| Crystal | Space group | Functional | Result |
|---|---|---|---|
| LaTaTeO6 | P321, No. 150 | DFT-r2SCAN | cell volume V 383.4 Å³; number of formula units Z 3; volume per atom 14.20 Å³ |
| Ca2PbSnTe4 | P4/mmm, No. 123 | r2SCAN+rVV10 | cell volume 261.0 Å³; number of atoms in the cell 8; volume per atom 32.63 Å³ |
| ordered Hf0.75Zr0.25 | Pm-3m, No. 221 | rev-vdW-DF2 | unit cell volume (4 atoms) 89.94 Å³ |
| orthorhombic Ni4B3 | - | DFT-PBEsol | cell volume (28 atoms) 228.2 Å³ |
| AgAu2 | I4/mmm | DFT-r2SCAN | unit cell volume (6 atoms) 104.5 Å³ |
| RbNaBa2P2 | P-4m2, No. 115 | PET-OMat-S (machine-learned potential) | volume of the unit cell 219.3 Å³; number of atoms in the cell 6 |
| TaMoCSi | R3m | PET-MAD-S 1.6 (machine-learned potential) | unit cell volume (hexagonal axes, 12 atoms) 160.1 Å³ |
| ZrTl2 | I41/amd | PET-OMat-S (machine-learned potential) | volume of the unit cell 579.7 Å³; number of atoms in the cell 24 |
| LuTi3H8 | Pm-3m, No. 221 | PET-OMAD-S (machine-learned potential) | unit cell volume 92.00 Å³; number of atoms in the cell 12 |
| antiperovskite Sc3InN | Pm-3m | DFT-r2SCAN | unit cell volume (5 atoms) 88.38 Å³ |
| TiVB4 | Immm | DFT-HSE06 | conventional cell volume (12 atoms) 95.87 Å³ |
| copper thiogallate (CuGaS2) | Fdd2, No. 43 | DFT-r2SCAN | conventional cell volume (Z = 8) 595.0 Å³ |